{"compound": "B4 ZnO", "system": "(101̄0)-oriented surface, top layer ZnO, then ZnO", "method": "r2SCAN meta-GGA", "ESS − EV (filled surface states) [eV]": 0.31, "mean in-plane tensile surface stress [N/m]": -1.4}
{"compound": "cubic SnBaO₃", "system": "(210)-oriented surface, top layer half a layer of BaO, then SnO₂", "method": "r2SCAN meta-GGA", "ESS − EV (filled surface states) [eV]": 0.14, "mean in-plane tensile surface stress [N/m]": 0.3}
{"compound": "CoSi₃P₃", "space_group": "P2₁", "system": "(102)-oriented surface, top layer Si, then P", "method": "r2SCAN meta-GGA", "ESS − EV (filled surface states) [eV]": 0.56, "unoccupied surface-state depth (Ec − Ess) [eV]": 0.48, "mean in-plane tensile surface stress [N/m]": 0.2}
{"compound": "TaYbO₄", "space_group": "P2/c", "system": "(111̄)-oriented surface, top layer O, then 2 O", "method": "r2SCAN meta-GGA", "ESS − EV (filled surface states) [eV]": 0.11, "mean in-plane tensile surface stress [N/m]": 2.7}
{"compound": "LaMgB3O7", "space_group": "Cmme", "system": "(221) surface, ending in half a plane of O over B", "method": "r2SCAN meta-GGA", "ESS − EV (filled surface states) [eV]": 0.81, "mean in-plane tensile surface stress [N/m]": 1.0}
{"compound": "NaCl-type SrTe", "system": "(110)-oriented surface, top layer SrTe, then SrTe", "method": "r2SCAN+rVV10", "ESS − EV (filled surface states) [eV]": 0.40, "mean in-plane tensile surface stress [N/m]": 0.5}
{"compound": "BaTe3", "space_group": "P-421m", "system": "(201) surface, ending in half a plane of Ba over 3 Te", "method": "r2SCAN+rVV10", "ESS − EV (filled surface states) [eV]": 0.13, "mean in-plane tensile surface stress [N/m]": 0.4}
{"compound": "TiSrSi₃O₉", "space_group": "P6̄c2", "system": "(0001)-oriented surface, top layer half a layer of SrTi, then 3 O", "method": "r2SCAN meta-GGA", "ESS − EV (filled surface states) [eV]": 0.67, "unoccupied surface-state depth (Ec − Ess) [eV]": 2.26, "mean in-plane tensile surface stress [N/m]": -2.6}
{"compound": "MnNiP₂O₇", "space_group": "C2", "system": "(201̄)-oriented surface, top layer O, then O, half a layer of NiMnP₂O₂ and O", "method": "r2SCAN+U", "ESS − EV (filled surface states) [eV]": 0.16, "unoccupied surface-state depth (Ec − Ess) [eV]": 0.84, "mean in-plane tensile surface stress [N/m]": 0.5}
{"compound": "Au₂MgF₈", "space_group": "P2₁/c", "system": "(001)-oriented surface, top layer F, then F and Au", "method": "r2SCAN meta-GGA", "ESS − EV (filled surface states) [eV]": 0.44, "mean in-plane tensile surface stress [N/m]": -0.4}
{"compound": "MgCd2Se2S", "space_group": "Cmc21", "system": "(310) surface, ending in CdSe over MgCdSeS", "method": "r2SCAN+rVV10", "ESS − EV (filled surface states) [eV]": 0.19, "mean in-plane tensile surface stress [N/m]": 0.0}
{"compound": "ZrHfO₄", "space_group": "P4/nbm", "system": "(100)-oriented surface, top layer 2 O, then HfZr", "method": "r2SCAN meta-GGA", "ESS − EV (filled surface states) [eV]": 0.72, "mean in-plane tensile surface stress [N/m]": 3.9}